Task: estimate the r2SCAN result for Sc5ZrN6 [C2/m].
Answer: cell volume V (24 atoms) 275.3 Å³

Task: estimate the r2SCAN result for GaAlO3 [#11].
Answer: cell volume V (10 atoms) 106.4 Å³

Task: estimate the SOGGA result for EuCa2Zn2 [#65].
Answer: cell volume V 283.4 Å³, number of atoms in the cell 10 and volume per atom 28.34 Å³

Task: estimate the PBE result for AgTaF6 [Fm-3m].
Answer: cell volume V 696.0 Å³ and number of atoms in the cell 32

Task: estimate the HSEsol result for CaSn2Ru(SO4)6 [#146].
Answer: cell volume V (hexagonal axes) 1404 Å³, number of atoms in the cell 102 and volume per atom 13.76 Å³

Q: What does r2SCAN give for KScCl2F2 [#123]?
A: The cell volume V is 135.1 Å³ and the number of atoms in the cell is 6.

Task: estimate the r2SCAN result for Ta2Mo [#63].
Answer: cell volume V 205.3 Å³ and number of formula units Z 4

Task: estimate the LAK result for Sr2SeTe [#123].
Answer: cell volume V 141.9 Å³ and number of formula units Z 1

Q: What does SevenNet-l3i5 (machine-learned potential) give for NbAu [#67] (remark: doubtful: it relaxed to a cell whose proportions differ from the given one's by over 8%)?
A: The cell volume V is 144.6 Å³, the number of formula units Z is 4 and the volume per atom is 18.07 Å³.

Task: estimate the PBEsol result for MgLuAlO4 [#74].
Answer: cell volume V (28 atoms) 322.1 Å³

Task: estimate the LDA result for ordered AlW0.5Mo0.5 [#99].
Answer: cell volume V 59.19 Å³ and number of atoms in the cell 4

Task: estimate the r2SCAN result for Ni3Ir [#12].
Answer: cell volume V 93.20 Å³ and number of formula units Z 2